Simulation summary

1. CrSnF4 in C2/c: r2SCAN+U absolute value of the spin moment μ<sub>S</sub> at the Cr site (SOC included) 3.13 μB, total m<sub>s</sub> (with SOC) 4.00 μB per formula unit
2. Co3TeO8 in R-3m: r2SCAN+U absolute value of the spin moment μ<sub>S</sub> at the Co site (SOC included) 0.18 μB, total m<sub>s</sub> (with SOC) 1.00 μB per formula unit
3. EuNiSbH in #156: DFT-r2SCAN absolute value of the spin moment μ<sub>S</sub> at the Eu site (SOC included) 6.52 μB
4. Fr<sub>2</sub>AgAmBr<sub>6</sub> in #225: r2SCAN+rVV10 absolute value of the spin moment μ<sub>S</sub> at the Am site (SOC included) 5.66 μB
5. EuBi<sub>2</sub>S<sub>4</sub> in #62: DFT-r2SCAN absolute value of the spin moment μ<sub>S</sub> at the Eu site (SOC included) 6.70 μB, total m<sub>s</sub> (with SOC) 6.82 μB per formula unit
6. neptunium diantimonide in #64: r2SCAN+rVV10 absolute value of the spin moment μ<sub>S</sub> at the Np site (SOC included) 3.56 μB
7. Tutton salt Tl<sub>2</sub>Cu(SeO<sub>4</sub>)<sub>2</sub>·6H<sub>2</sub>O: DFT-r2SCAN absolute value of the spin moment μ<sub>S</sub> at the Cu site (SOC included) 0.75 μB, total m<sub>s</sub> (with SOC) 1.00 μB per formula unit
8. NiPt in I41/amd: DFT-r2SCAN absolute value of the spin moment μ<sub>S</sub> at the Ni site (SOC included) 0.88 μB, absolute value of the spin moment μ<sub>S</sub> at the Pt site (SOC included) 0.41 μB, total m<sub>s</sub> (with SOC) 1.21 μB per formula unit